First-principles data

According to r2SCAN, AgGeSiP3 (Cc) has a unit cell volume (Z = 4) of 482.6 Å³.
At the SevenNet-l3i5 (machine-learned potential) level, Ruddlesden–Popper Sr3Ir2O7 (Ccce) shows a unit-cell volume (Z = 4) of 656.9 Å³.
At the r2SCAN level, γ-P3N5 (Imm2) shows a unit cell volume (16 atoms) of 155.5 Å³ and a volume per atom of 9.720 Å³.
At the PBEsol level, Nb2Co3Al3 (P4mm) shows a volume of the conventional unit cell (Z = 1) of 108.0 Å³.
According to r²SCAN+rVV10, ordered Cs2K0.5Na0.5Sb (P-6m2) has a cell volume V (8 atoms) of 375.5 Å³.
According to PBEsol, W2TeO9 (Cmmm) has a unit cell volume of 357.0 Å³ and a number of formula units Z of 2.
At the LAK level, Mg3Sc2Ru (P4/mmm) shows a unit cell volume (Z = 1) of 127.1 Å³.
At the PET-OMat-S (machine-learned potential) level, CdSnSeTe (R3m) shows a cell volume V (hexagonal axes, 12 atoms) of 342.6 Å³.
At the vdW-DF3-opt2 level, NaNb2Te4 (P3m1) shows a conventional cell volume of 188.2 Å³ and a number of formula units Z of 1.
According to PBEsol, Ti3MoC4 (I4/mmm) has a cell volume V (16 atoms) of 158.2 Å³.
At the PET-MAD-S 1.6 (machine-learned potential) level, SrMg2SnSi (I4mm) shows a volume of the unit cell of 250.9 Å³, a number of atoms in the cell of 10 and a volume per atom of 25.09 Å³.
At the PBE level, Be6P2BiAs (Fmm2) shows a conventional cell volume (Z = 4) of 605.3 Å³.
At the r2SCAN level, Ba2Ag3AuZn4 (P-4m2) shows a conventional cell volume of 231.0 Å³ and a number of atoms in the cell of 10.
At the HSE06 level, SnGeSi3 (R3m) shows a cell volume (hexagonal axes) of 699.9 Å³ and a number of formula units Z of 6.
At the LDA level, ordered CdAl2Se3.5S0.5 (R3m) shows a unit cell volume (hexagonal axes, 42 atoms) of 910.2 Å³.
According to PBEsol, ordered InAl0.5Ga0.5S3 (P1) has a conventional cell volume (10 atoms) of 233.8 Å³ and a volume per atom of 23.38 Å³.
At the PBEsol level, FePdNi6 (P-6m2) shows a cell volume V of 88.84 Å³ and a number of formula units Z of 1.
At the PBEsol level, CoPdB2 (Amm2) shows a volume of the unit cell of 71.13 Å³, a number of formula units Z of 2 and a volume per atom of 8.892 Å³.
According to PBEsol, hcp Co (P63/mmc) has a volume of the unit cell (2 atoms) of 20.65 Å³ and a volume per atom of 10.33 Å³.
According to PBE, In4GaAlN6 (P3m1) has a unit cell volume (Z = 1) of 173.0 Å³.
According to EAM (force field), CoAg (P4/mmm) has a unit-cell volume of 28.59 Å³, a number of atoms in the cell of 2 and a volume per atom of 14.30 Å³.
According to PBEsol, Fe2O3 (R-3c) has a cell volume V (hexagonal axes, Z = 6) of 257.0 Å³ and a volume per atom of 8.566 Å³.
According to r²SCAN+rVV10, Nb7W6O30 (P3) has a conventional cell volume of 555.3 Å³, a number of atoms in the cell of 43 and a volume per atom of 12.91 Å³.
At the r²SCAN+rVV10 level, Cd7ZnTe8 (F-43m) shows a unit cell volume of 2159 Å³ and a number of formula units Z of 4.
According to HSE06, IrMn (P4/mmm) (remark: doubtful) has a conventional cell volume (Z = 1) of 28.96 Å³.
At the r²SCAN+rVV10 level, Ac4Pb3 (I-43d) shows a cell volume of 1077 Å³ and a number of formula units Z of 4.
At the r2SCAN level, MnBO3 (R-3c) shows a conventional cell volume (hexagonal axes) of 269.2 Å³ and a number of atoms in the cell of 30.
At the PET-OMAD-S (machine-learned potential) level, Si3Ge (Cc) shows a unit cell volume of 297.4 Å³ and a number of formula units Z of 4.
According to r²SCAN+rVV10, AgBi6S9 (C2/m) has a unit cell volume (Z = 2) of 805.1 Å³ and a volume per atom of 25.16 Å³.
According to HSE06, InAl2As3 (Pmn21) has a unit cell volume of 295.5 Å³ and a number of formula units Z of 2.
At the r2SCAN level, IrAl4Si (I4/mcm) shows a unit cell volume of 385.9 Å³, a number of formula units Z of 4 and a volume per atom of 16.08 Å³.
At the r²SCAN+rVV10+SOC level, Zn4TeSe3 (I4mm) shows a conventional cell volume of 381.0 Å³ and a number of atoms in the cell of 16.